Computed values

formula, symmetry, functional, remark, result
Pb4SSe2Te, Pm, rev-vdW-DF2, -, volume of the conventional unit cell (8 atoms) 243.0 Å³
BaEr2O5Zn, Pnma, revPBE+D3, -, volume of the conventional unit cell (36 atoms) 488.2 Å³
IrNi2PdSi2, P4mm, r2SCAN, -, volume of the conventional unit cell (Z = 1) 74.01 Å³; volume per atom 12.33 Å³
TaTi5Rh2, P-4m2, PBEsol, -, volume of the conventional unit cell (8 atoms) 123.6 Å³
AgAu2, Immm, BEEF-vdW, -, volume of the conventional unit cell (Z = 2) 111.6 Å³
cubic perovskite BaO3Ti, -, PBEsol, -, volume of the conventional unit cell 63.20 Å³; number of formula units Z 1
Bi2MgSn, I-42d, r²SCAN+rVV10, -, volume of the conventional unit cell 593.9 Å³; number of atoms in the cell 16
zinc blende CdSe, F-43m, r2SCAN, -, volume of the conventional unit cell 230.6 Å³; number of atoms in the cell 8
Nb2W3Co4, P-3m1, PBEsol, doubtful: this method may have relaxed the cell to another structure than the given one, volume of the conventional unit cell (Z = 1) 123.8 Å³
B4GaTa3, Pmmm, r2SCAN, -, volume of the conventional unit cell (8 atoms) 86.24 Å³
SiYZn, I41md, SevenNet-l3i5 (machine-learned potential), -, volume of the conventional unit cell (Z = 4) 238.9 Å³; volume per atom 19.90 Å³
KMnSb, P4/nmm, MACE-MPA-0 (machine-learned potential), not the ground state, volume of the conventional unit cell 182.4 Å³; number of atoms in the cell 6
BrCs2I5Nb, I4mm, r²SCAN+rVV10, -, volume of the conventional unit cell 740.2 Å³; number of atoms in the cell 18
LuSiO, R-3m, LAK, -, volume of the conventional unit cell (hexagonal axes) 298.9 Å³; number of formula units Z 6
CaPd4Al8, I4/mmm, r2SCAN, -, volume of the conventional unit cell (26 atoms) 419.9 Å³; volume per atom 16.15 Å³
Au4CaLi4Y3, Cm, PET-MAD-S 1.6 (machine-learned potential), -, volume of the conventional unit cell (24 atoms) 500.2 Å³
AgW2, Fmmm, LDA, -, volume of the conventional unit cell 187.4 Å³; number of formula units Z 4
AgBaPdZn, R3m, HSE06, -, volume of the conventional unit cell (hexagonal axes) 304.9 Å³; number of atoms in the cell 12; volume per atom 25.41 Å³
FNb3O7, Pnma, r2SCAN, -, volume of the conventional unit cell (44 atoms) 622.2 Å³; volume per atom 14.14 Å³
Al2NiTi, Cmcm, r2SCAN, -, volume of the conventional unit cell (16 atoms) 229.1 Å³
S2Sb2Se, R3m, MACE-MPA-0+D3(BJ) (machine-learned potential), -, volume of the conventional unit cell (hexagonal axes) 364.0 Å³; number of formula units Z 3
HgSb2, P-3m1, HSEsol, -, volume of the conventional unit cell 82.85 Å³; number of formula units Z 1
AlCCoFe2, P4/mmm, PBEsol, -, volume of the conventional unit cell 50.58 Å³; number of formula units Z 1
I6NbRb2, Fm-3m, r2SCAN, -, volume of the conventional unit cell 1521 Å³; number of atoms in the cell 36